[r²SCAN+rVV10] PtRu2(NH3)10Cl10 [C2/m]: elastic constant (C44) = 2.1 GPa, elastic constant (C55) = 9.0 GPa, elastic constant (C66) = 5.7 GPa, elastic constant (C15) = -1.9 GPa, elastic constant (C25) = 0.0 GPa, elastic constant (C35) = -1.0 GPa
[r2SCAN] Dy3Ru4Al12 [P63/mmc]: elastic constant (C11) = 250 GPa, elastic constant (C12) = 92.2 GPa, elastic constant (C13) = 61.8 GPa, elastic constant (C33) = 259 GPa, elastic constant (C44) = 74.8 GPa
[r²SCAN+rVV10] BaSr2Zn2Ga2 [R-3m]: wavelength (dip in reflectance) = 420 nm, reflectance (dip in reflectance) = 18 %
[r²SCAN and r²SCAN+rVV10] LaBiSe3 [P21/m]: highest polar longitudinal frequency = 223 cm-1
[Boltzmann equation in r²SCAN] Zr3WN6 [Cmc21]: share of the lattice thermal conductivity that is tunnelling between modes at 300 K by the Boltzmann equation in r2SCAN = 6.00 %, ratio of the best direction's lattice thermal conductivity to the worst's at 300 K by the Boltzmann equation in r2SCAN = 1.67, lattice thermal conductivity in its worst direction at 300 K by the Boltzmann equation in r2SCAN = 4.63 W/(m K), mean width of the phonons, as a share of their frequency, at 300 K by the Boltzmann equation in r2SCAN = 1.70 %, mean lattice thermal conductivity in r2SCAN at 300 K = 6.48 W/(m K)
[r²SCAN+rVV10] Rb3ScPu2Te6 [C2/m]: energy above hull = 6 meV/atom, cohesive energy = 3.88 eV/atom, density = 5.82 g/cm³, formation energy with spin-orbit coupling = -1.432 eV/atom
[r2SCAN] CaYNb2O7 [Imma]: energy above hull = 70 meV/atom, cohesive energy = 6.78 eV/atom, density = 5.10 g/cm³
[r²SCAN+rVV10] KCaBr3 [Pnma]: mean Bader basin volume (K) = 21.9 Å³, mean Bader basin volume (Ca) = 13.6 Å³, mean Bader basin volume (Br) = 42.2 Å³
[r2SCAN] Ti3Ga3Al2 [Pmmm]: shear modulus = 81.2 GPa, Young's modulus = 198 GPa, Poisson ratio = 0.22, density = 5.42 g/cm³, hydrostatic bulk modulus = 118 GPa, universal anisotropy index = 0.15
[r²SCAN with HSE06 band edges] ZnSO4 [Pnma], interstitial Zn, in the growth that favours it most (remark: further charges may be stable; By its imaginary polar vibration the perfect crystal would distort at 0 K, and these numbers are for the undistorted form): formation energy with Fermi level at valence band top (charge +2) = -4.86 eV, formation energy with Fermi level at valence band top (charge +1) = 0.48 eV, formation energy with Fermi level at valence band top (charge 0) = 5.12 eV
[r2SCAN] Fe3Pt [Immm]: density = 11.7 g/cm³
[r²SCAN+rVV10] Y5SnSe4 [I4/m]: interband ε2 (0.5 eV) = 27, interband ε2 (0.75 eV) = 8.4, interband ε2 (1 eV) = 3.4, interband ε2 (1.25 eV) = 2.0, interband ε2 (1.5 eV) = 2.2, interband ε2 (2 eV) = 5.1